DFT results

Compound; Symmetry; Functional; Result
Ag2ScRuO5; I4mm; r2SCAN; "conventional cell volume 237.8 Å³; number of atoms in the cell 18"
CsPt2; P6/mmm; PBE; cell volume (3 atoms) 93.78 Å³
Tl2HgF2; I4/mmm; optB86b-vdW; conventional cell volume (10 atoms) 233.6 Å³
Ca3SiO5; I4/mcm; r2SCAN; unit-cell volume (Z = 4) 440.3 Å³